DFT results

According to r²SCAN+rVV10, LiTlSrBr4 (P2_1/m) has a cell volume (14 atoms) of 428.5 Å³ and a volume per atom of 30.61 Å³. At the PBE+D3(BJ) level, BiSbSeTe2 (Cm) shows a cell volume (20 atoms) of 610.9 Å³ and a volume per atom of 30.55 Å³. According to r²SCAN+U, Mg30CrVO32 (P4/mmm) has a cell volume of 599.7 Å³, a number of formula units Z of 1 and a volume per atom of 9.370 Å³. According to r²SCAN+rVV10, MgIrB (P6_222) has a cell volume of 225.7 Å³ and a number of formula units Z of 6. According to DFT (PBEsol), BiTaO4 (Cm) has a cell volume of 181.5 Å³ and a number of formula units Z of 2. According to PET-MAD-S 1.6 (machine-learned potential), Nb4Ru4CN3 (Pmm2) has a cell volume of 144.6 Å³ and a number of atoms in the cell of 12. According to r2SCAN meta-GGA, LaRhZn4 (F-43m) has a cell volume of 402.7 Å³, a number of formula units Z of 4 and a volume per atom of 16.78 Å³. At the DFT (PBEsol) level, Sn4GeSi7 (Pm) shows a cell volume (Z = 1) of 294.4 Å³. At the SOGGA level, LaAgZnAs2 (P3m1) shows a cell volume of 108.4 Å³ and a number of atoms in the cell of 5. According to SCAN+rVV10, ZrAu (P4/mmm) has a cell volume of 38.16 Å³ and a number of atoms in the cell of 2. According to r²SCAN+D3(BJ), SnSTe (R-3m) has a cell volume (hexagonal axes) of 492.7 Å³, a number of formula units Z of 6 and a volume per atom of 27.37 Å³. According to r2SCAN meta-GGA, TaSbO4F2 (C2) has a cell volume of 432.0 Å³, a number of atoms in the cell of 32 and a volume per atom of 13.50 Å³.